Simulation summary

Ni8Pt19Ag8Be in P-3m1 by r2SCAN (remark: the magnetic order is undecided) => net magnetic moment 0.00 μB per atom
HgCr(SeO₄)₂ in C2/m by r2SCAN => net magnetic moment 0.00 μB per atom
ZrCuSiAs-type CaFeAsF by r2SCAN => net magnetic moment 0.00 μB per atom
TaCoIrCu in F-43m by r2SCAN => net magnetic moment 0.00 μB per atom